wurtzite InN / vdW-DF2 / conventional cell volume (4 atoms): 68.58 Å³
Zr4WGe3 [I4/mcm] / r²SCAN / unit cell volume (Z = 4): 590.3 Å³
monoclinic Na₂SnCl₅F [Cm, no. 8] / HSE06 / cell volume V (Z = 2): 437.2 Å³
cubic CaZn₂Sn [Fm3̄m, no. 225] / r²SCAN / volume of the conventional unit cell (Z = 4): 337.4 Å³